Crystal & Space group & Case & Functional & B$_0$ [GPa] & lab value \\
\hline
FeNi$_2$Si$_3$ & #164 & - & DFT-r2SCAN & 202 & - \\
Zn$_2$MnNbO$_6$ & #1 & - & r²SCAN+U & 167 & - \\
Ba2SrLaSe4 & P2/m & - & r²SCAN+rVV10 & 50 & - \\
delafossite AgInO2 & R-3m & - & DFT-r2SCAN & 127 & - \\
TiTa$_3$Nb$_2$N$_6$ & #155 & - & DFT-PBEsol & 343 & - \\
YbPdSn2 & Cmcm & - & DFT-r2SCAN & 74 & - \\
CrFeP & Pnma & - & DFT-r2SCAN & 183 & - \\
Sc4Ni2IrZn & R-3m & - & DFT-r2SCAN & 117 & - \\
Si$_5$C$_4$Ge & #119 & - & PET-MAD-S 1.6 (machine-learned potential) & 182 & - \\
BeGeSb2 & I-42d & - & DFT-r2SCAN & 58 & - \\
Ta$_2$V$_3$P$_2$ & #12 & - & DFT-r2SCAN & 228 & - \\
Ti$_5$Te$_4$ & #87 & - & r²SCAN+rVV10 & 35 & - \\
Zr$_4$RhAg & #123 & - & DFT-r2SCAN & 122 & - \\
AlGaS2Se & Cm & - & PET-OMat-S (machine-learned potential) & 26 & - \\
La11Y5O24 & C2 & - & DFT-r2SCAN & 124 & - \\
Cd$_3$Hg$_2$S$_3$Te$_2$ & #119 & - & Stillinger-Weber (force field) & 52 & - \\
Cd$_5$Mg$_3$Se$_6$Te$_2$ & #160 & - & PET-MAD-S 1.6 (machine-learned potential) & 45 & - \\
AuAg & I41/amd & started as I41/amd & DFT-r2SCAN & 128 & - \\
YBiCr$_2$O$_8$ & #22 & - & r²SCAN+U & 127 & - \\
Tl2HgCdInTa3O14 & C2/c & - & r²SCAN+rVV10 & 172 & - \\
Ti3MoGa2 & P4/mmm & - & DFT-PBEsol & 143 & - \\
Sc3Rh4Bi & R-3m & - & DFT-r2SCAN & 140 & - \\
CaSi$_2$B$_2$O$_8$ & #2 & - & DFT-r2SCAN & 169 & CaSi2B2O8 (danburite, Pnma): bulk modulus 113.6 GPa (single crystal, isothermal, K' fixed at 4, single-crystal X-ray diffraction) \\
Ti$_3$GaB & #221 & - & HSE12 & 150 & - \\
Y$_2$Ni$_2$Sn & #71 & - & r²SCAN+rVV10 & 100 & - \\
FeNi6Ge & P4/mmm & - & DFT-r2SCAN & 210 & - \\
LaScO$_3$ & #161 & - & AM05 & 136 & - \\
La$_8$Co$_3$Pt & #1 & - & DFT-r2SCAN & 34 & - \\
Gd$_3$Y$_5$O$_{12}$ & #1 & - & DFT-r2SCAN & 146 & - \\
Ho$_3$RuC$_4$ & #71 & - & DFT-r2SCAN & 167 & - \\
BaSrMgS3 & Pnma & - & r²SCAN+rVV10 & 50 & - \\
ScMnCuPt & F-43m & - & HISS & 119 & - \\